Calculated properties

According to r2SCAN, La4B3C4 [P2/m] has an elastic constant (C46) of -8.1 GPa.
According to r2SCAN, InCd3 [Pm-3m, #221] has a states at the Fermi level of 0.31 per eV per atom.
When V2O5 (Pmmn) is measured, the cohesive energy is 5.6292 eV per atom (0 K). When V2O5 (orthorhombic, Pmmn) is measured, the density is 3.36 g/cm³. According to r²SCAN+rVV10, V2O5 [C2/m] has an energy above hull of 15 meV/atom, a cohesive energy of 5.94 eV/atom and a density of 3.50 g/cm³.
According to TM, RuMo2Ti2 [I4/mmm, #139] has a density of states within about 0.4 eV of the Fermi level of 0.560 states/eV per atom.
According to PBEsol, Pt9FeV2 [P4/mmm, #123] has an elastic constant C13 of 210.2 GPa, an elastic constant C33 of 378.8 GPa, an elastic constant C44 of 139.9 GPa, a largest spin moment on one atom of 3.325 μB, a Poisson's ratio (Hill average) of 0.312 and a longitudinal speed of sound in a polycrystal of 4.798 km/s.
At the r2SCAN level, the v_Al-B_Al associate in wurtzite aluminium nitride (remark: B_Al–v_Al can rearrange into a lower defect; v_Al can rearrange into a lower defect) shows a binding energy (positive if they attract) (B_Al(0) + v_Al(+1) → B_Al–v_Al(+1)) of 0.58 eV, a binding energy (positive if they attract) (B_Al(0) + v_Al(0) → B_Al–v_Al(0)) of 0.50 eV, a binding energy (positive if they attract) (B_Al(0) + v_Al(-1) → B_Al–v_Al(-1)) of 0.51 eV, a binding energy (positive if they attract) (B_Al(0) + v_Al(-2) → B_Al–v_Al(-2)) of 0.40 eV and a binding energy (positive if they attract) (B_Al(0) + v_Al(-3) → B_Al–v_Al(-3)) of 0.34 eV.
At the r²SCAN+rVV10 level, GaLaSe2 [Pm, #6] (T/K = 600) shows a median free path (heat carriers) of 14 nm, a median speed (heat carriers) of 2.3 km/s and a median lifetime (heat carriers) of 5.5 ps.
According to r²SCAN+rVV10, Ti3C2Cl2/single-layer HfS2 has a unrelaxed work of separation of 0.244 J/m², a spacing of 3.32 Å, a work function of the contact of 4.52 eV and a change of vacuum level on adding the sheet of 0.614 eV.
At the r²SCAN with HSE06 band edges level, v_Zn in ZnCd3O4 [Pmn2_1, #31] (at the allowed chemical potentials that minimize its formation energy) (remark: further charges may be stable) shows a formation energy with Fermi level at valence band top (charge +4) of 3.78 eV, a formation energy with Fermi level at valence band top (charge +2) of 3.33 eV, a formation energy with Fermi level at valence band top (charge +1) of 4.04 eV, a formation energy with Fermi level at valence band top (charge 0) of 4.58 eV, a formation energy with Fermi level at valence band top (charge -1) of 5.61 eV and a formation energy with Fermi level at valence band top (charge -2) of 6.75 eV.
According to r2SCAN, NaTlBr2F2 [R-3m] has a net magnetic moment of 0.0 μB per atom.
According to r²SCAN+rVV10, C16H11FO4 [P-1] has an electron density of states mass of 4.3 m_e, an effective density of conduction states at 300 K of 2.3e+20 per cm³, a distance to the next conduction band of 0.07 eV, a hole mass of 10 m_e, a hole density of states mass of 9.0 m_e and an effective density of valence states at 300 K of 6.8e+20 per cm³.
At the r²SCAN+SOC level, conduction-band electrons in PdNb2S6 [C2/m, #12] (remark: The undoped crystal's own electrons and holes change the coefficient by 10 μV/K or more up to 10²¹ per cm³ at 300 K, up to 10²¹ at 600 K and up to 10²¹ at 900 K, and the second set's often at heavier doping and lower temperature too. Those values hang on the overlap, and on giving electrons and holes the same relaxation time. r2SCAN can close a real gap. HSE06 gives these bands a gap of 0.01 eV) shows a Seebeck coefficient at 600 K (doping 1e+18 per cm³) of -21 μV/K, a Seebeck coefficient at 600 K (doping 1e+19 per cm³) of -21 μV/K, a Seebeck coefficient at 600 K (doping 1e+20 per cm³) of -22 μV/K and a Seebeck coefficient at 600 K (doping 1e+21 per cm³) of -19 μV/K.
According to r²SCAN+U+rVV10, FeCs5O4(100) surface [P2_1/c, #14] (terminated by Cs over O and Cs) (remark: The ionisation energy lies outside the usual range, so it may be wrong) has a moment within spheres of topmost atoms (Fe) of 3.70 μB.
According to r²SCAN+rVV10, Y2MoO6(010) grown on monoclinic BiVO4(010) has a work of separation of 1.90 J/m², a shortest distance across of 2.14 Å and an interface dipole of -0.382 eV.
At the HSE06 level, MnPuO6H2 [Cm, #8] shows a calculated band gap of 1.8 eV.
According to r2SCAN, ZnCu2La [Pnma, #62] has a resistivity times mean free path along worst axis of 27.4 ×10⁻¹⁶ Ω m².